Calculated properties

Q: What does hybrid DFT (HSE06) give for Mg on Zr's site in monoclinic ZrO2 [P21/c] (remark: the host may rearrange around Mg_Zr(+1))?
A: The net spin moment (charge +1) is 1 μB.

Task: estimate the r²SCAN+rVV10 result for melt-quenched amorphous Al₁₉.₅Y₁₄.₈Zr₄.₇O₆₀.₉ (remark: a learned potential made the glass).
Answer: mean Born charge (Al) 2.76 e, mean Born charge (O) -2.14 e, mean Born charge (Y) 3.69 e and mean Born charge (Zr) 4.62 e

Q: What does hybrid DFT (HSE06) give for O on N's site in β-Si3N4 [P63/m] (site 2c at 1/3 2/3 0.25)?
A: The transition level above valence band (+1/-1) is 3.97 eV and the transition level below conduction band (+1/-1) is 1.80 eV.

Task: estimate the DFT (r2SCAN) result for a neutral O vacancy in Mg6SnO8 [Fm-3m] (site 24e at 0.24 0 0, O-rich).
Answer: formation energy 5.34 eV

Task: estimate the r²SCAN + spin-orbit coupling result for holes in Cu₂BaP₄ [Fddd] (remark: The undoped crystal's own electrons and holes change the coefficient by 10 μV/K or more up to 10²¹ per cm³ at 300 K, up to 10²¹ at 600 K and up to 10²¹ at 900 K, and the second set's often at heavier doping and lower temperature too. Those values, of which some even have their sign reversed, hang on the overlap, and on giving electrons and holes the same relaxation time. r2SCAN can close a real gap. HSE06 gives these bands no gap).
Answer: Seebeck coefficient at 300 K (doping 1e+18 per cm³) -1 μV/K, Seebeck coefficient at 300 K (doping 1e+19 per cm³) -1 μV/K, Seebeck coefficient at 300 K (doping 1e+20 per cm³) 3 μV/K and Seebeck coefficient at 300 K (doping 1e+21 per cm³) 19 μV/K

Q: What does DFT (r2SCAN) give for Lu3NiGa5 [P-62m]?
A: The plasma energy is 3.0 eV, the root mean square Fermi speed is 0.51 ×10⁶ m/s, the states of both spins at Fermi level is 0.25 per eV per atom, the electron phonon coupling lambda is 0.22, the transport electron phonon coupling is 0.22 and the phonon energy below which half of the transport coupling lies is 16 meV.

Task: estimate the DFT (r2SCAN) result for Mg₅SrN₂Sb₂ [I4/mmm] (remark: doubtful: the cell and its end members may not have kept one structure).
Answer: energy of mixing from Sr3NSb and Mg3NSb in the Pm-3m structure 82.03 meV/atom

Task: estimate the r²SCAN+U result for VMn₅O₈ [C2/m].
Answer: nearest neighbours (V–O) 1.71 Å and nearest neighbours (Mn–O) 1.89 Å